[r²SCAN shifted to the HSE06 gap] orthorhombic NpO2Cl2 (space group Pnma, no. 62): theoretical onset above band gap = 0.03 eV, onset of direct absorption at 10 per μm = 3.14 eV, direct absorption at 589 nm = 0.00 per μm, efficiency of an ideal solar cell 0.5 μm thick by direct absorption = 5.5 %
[r²SCAN shifted to the HSE06 gap] TbTmCu2O2Se2 (space group P4mm) (remark: 4f levels left out): theoretical onset above band gap = 0.05 eV, onset of direct absorption at 10 per μm = 3.52 eV, direct absorption at 589 nm = 0.00 per μm, efficiency of an ideal solar cell 0.5 μm thick by direct absorption = 13.6 %
[r²SCAN+rVV10 shifted to the HSE06 gap] triclinic SbSeS5 (space group P1, no. 1): theoretical onset above band gap = 0.04 eV, onset of direct absorption at 10 per μm = 2.81 eV, direct absorption at 589 nm = 0.00 per μm, efficiency of an ideal solar cell 0.5 μm thick by direct absorption = 13.5 %
[r²SCAN+rVV10 shifted to the HSE06 gap] rhombohedral Ac2GeBr2 (space group R-3m, no. 166): theoretical onset above band gap = 0.03 eV, onset of direct absorption at 10 per μm = 1.01 eV, direct absorption at 589 nm = 16 per μm, efficiency of an ideal solar cell 0.5 μm thick by direct absorption = 29.9 %
[r²SCAN+rVV10 shifted to the HSE06 gap] monoclinic Cs2TaNiSe4 (space group C2/c, no. 15): theoretical onset above band gap = 0.00 eV, onset of direct absorption at 10 per μm = 4.16 eV, direct absorption at 589 nm = 0.00 per μm, efficiency of an ideal solar cell 0.5 μm thick by direct absorption = 10.6 %
[r²SCAN shifted to the HSE06 gap] rhombohedral K4Tl3ScO8 (space group R-3m, no. 166): theoretical onset above band gap = 0.66 eV, onset of direct absorption at 10 per μm = 3.62 eV, direct absorption at 589 nm = 0.00 per μm, efficiency of an ideal solar cell 0.5 μm thick by direct absorption = 5.2 %
[r²SCAN+U shifted to the HSE06 gap] monoclinic Ca2Co2O5 (space group P2/c, no. 13): theoretical onset above band gap = 0.16 eV, onset of direct absorption at 10 per μm = 3.56 eV, direct absorption at 589 nm = 0.00 per μm, efficiency of an ideal solar cell 0.5 μm thick by direct absorption = 11.8 %